Calculated properties

r2SCAN+U run on BaSrCu3CmO7 (space group Pmm2) (remark: Two compounds that might be among its lowest competing phases, Ba8Sr2Cu15Cm5O35 (structure by analogy, space group Pmm2, with 65 atoms in its primitive cell) and Ba5Sr2Cu5Cm8O25 (structure by analogy, space group Pbam, with 90 atoms in its primitive cell), went uncalculated, so the energy above the hull may be too low) finished: energy above hull (E_hull) = 37 meV atom⁻¹
r2SCAN run on monoclinic barium scandium aluminum oxide (Ba2ScAlO5) (space group Cm) finished: energy above hull (E_hull) = 71 meV atom⁻¹, atomisation energy per atom = 6.16 eV atom⁻¹, ρ_calc = 5.05 g cm⁻³
r2SCAN+U run on triclinic lithium nickel iron oxide (Li3Ni3FeO8) (space group P-1) finished: energy above hull (E_hull) = 34 meV atom⁻¹, ρ_calc = 4.64 g cm⁻³
r2SCAN+U run on triclinic rubidium copper plutonium fluoride (Rb2Cu3PuF12) (space group P-1) finished: energy above hull (E_hull) = 62 meV atom⁻¹, ρ_calc = 4.56 g cm⁻³
r2SCAN+U run on triclinic lead iron fluoride (Pb8Fe3F24) (space group P-1) finished: energy above hull (E_hull) = 0.0 meV atom⁻¹, ρ_calc = 7.43 g cm⁻³, formation energy per atom including spin-orbit coupling = -2.522 eV atom⁻¹
r2SCAN run on orthorhombic SrBi4Ti4O15 finished: energy above hull (E_hull) = 3 meV atom⁻¹, atomisation energy per atom = 5.54 eV atom⁻¹, ρ_calc = 7.34 g cm⁻³, formation energy per atom including spin-orbit coupling = -2.449 eV atom⁻¹ [expt.: density = 7.4456 g/cm³ (orthorhombic, four-layer bismuth layer structure, ceramic, X-ray density, X-ray diffraction)]
r2SCAN run on monoclinic praseodymium chromium oxide (Pr2CrO6) (space group C2/c) (remark: 4f levels left out) finished: energy above hull (E_hull) = 0.0 meV atom⁻¹, ρ_calc = 5.73 g cm⁻³
r2SCAN run on monoclinic barium tungsten nitride (BaWN3) (space group C2) finished: energy above hull (E_hull) = 77 meV atom⁻¹, atomisation energy per atom = 5.63 eV atom⁻¹, ρ_calc = 6.56 g cm⁻³, formation energy per atom including spin-orbit coupling = -0.742 eV atom⁻¹
r2SCAN+U+rVV10 run on triclinic rubidium thallium titanium iodide (RbTl2TiI6) (space group P1) finished: energy above hull (E_hull) = 59 meV atom⁻¹, ρ_calc = 4.97 g cm⁻³, formation energy per atom including spin-orbit coupling = -0.903 eV atom⁻¹
r2SCAN run on cubic PaON (space group F-43m) finished: energy above hull (E_hull) = 14 meV atom⁻¹, atomisation energy per atom = 7.68 eV atom⁻¹, ρ_calc = 11.01 g cm⁻³, formation energy per atom including spin-orbit coupling = -3.030 eV atom⁻¹
r2SCAN+U+rVV10 run on CoBr2·4H2O (space group P21/c) finished: energy above hull (E_hull) = 4 meV atom⁻¹, ρ_calc = 2.86 g cm⁻³
r2SCAN+rVV10 run on C10H14FN5O5 (space group P21) finished: energy above hull (E_hull) = 219 meV atom⁻¹, atomisation energy per atom = 4.69 eV atom⁻¹, ρ_calc = 1.66 g cm⁻³